Calculated properties

Ba6Ni5O15 [R32, no. 155], Ba-site Lu (8-fold site), substituted fraction x = 1/6; HSE; computed largest Eg near the Fermi energy: 2.532 eV; computed E_LUMO − E_HOMO: 2.532 eV; net spin magnetic moment per cell: 5 Bohr magnetons; max. atomic spin moment ms: 1.951 Bohr magnetons
HgZn7S7Te [Pm], neutral Zn vacancy (site 1 of 7), 32-atom cell; r²SCAN (remark: doubtful: the moment doesn't fit the electron count, so bands are partly filled on this k-mesh); computed largest Eg near the Fermi energy: 1.415 eV; computed E_LUMO − E_HOMO: 0.000 eV
GeSi5 [Pmn21]; HSE; computed largest Eg near the Fermi energy: 1.099 eV; computed E_LUMO − E_HOMO: 1.099 eV
Zn3SbI3 [Pm]; DFT-LDA; computed largest Eg near the Fermi energy: 0.956 eV; computed E_LUMO − E_HOMO: 0.956 eV
ordered In0.25Ga0.75P0.5Sb0.5 [C2, no. 5], In-site Al, substituted fraction x = 1/4; HSE; computed largest Eg near the Fermi energy: 1.383 eV; computed E_LUMO − E_HOMO: 1.383 eV
LiSbS2 [R-3, no. 148]; HSE; computed largest Eg near the Fermi energy: 1.870 eV; computed E_LUMO − E_HOMO: 1.870 eV
BeCu2SiSe4 [I-42m, no. 121]; r²SCAN+SOC; computed largest Eg near the Fermi energy: 0.949 eV; computed E_LUMO − E_HOMO: 0.949 eV
Li2FeBr4 [Cmmm, no. 65], neutral vacancy on the Br sublattice (4-fold site), calculated in a cell of 28 atoms; HSE (remark: doubtful); computed largest Eg near the Fermi energy: 2.116 eV
SrHfO3 [Cmcm, no. 63], Sr-site Na (8-fold site), substituted fraction x = 1/8; r²SCAN; computed largest Eg near the Fermi energy: 4.715 eV; computed E_LUMO − E_HOMO: 0.000 eV [lab value: undoped SrHfO3 (cubic perovskite, Pm-3m): band gap = 6.1 eV]
GeSi6 [I4_1/amd, no. 141]; MGGAC; computed largest Eg near the Fermi energy: 1.164 eV; computed E_LUMO − E_HOMO: 1.164 eV
In5GaSe3S3 [P1, no. 1]; r²SCAN; computed largest Eg near the Fermi energy: 1.064 eV; computed E_LUMO − E_HOMO: 1.064 eV
Sr4Sn4O11 [Pm, no. 6]; PBE0 (remark: doubtful); computed largest Eg near the Fermi energy: 1.378 eV
ScRhTe [F-43m, no. 216], Rh-site Co, substituted fraction x = 1/8; HSE; computed largest Eg near the Fermi energy: 1.100 eV; computed E_LUMO − E_HOMO: 1.100 eV
B3 BeTe, Te-site Br, substituted fraction x = 1/27; DFT-LDA; computed largest Eg near the Fermi energy: 2.568 eV; computed E_LUMO − E_HOMO: 0.000 eV [lab value: undoped BeTe (zinc blende, F-43m): band gap = 2.8 eV (300 K, indirect, optical reflection)]
Fr3LuF6 [I4/m, no. 87]; HSE; computed largest Eg near the Fermi energy: 7.287 eV; computed E_LUMO − E_HOMO: 7.287 eV
ordered CdIn1.5Al0.5O4 [R-3m, no. 166]; HSE; computed largest Eg near the Fermi energy: 2.732 eV; computed E_LUMO − E_HOMO: 2.732 eV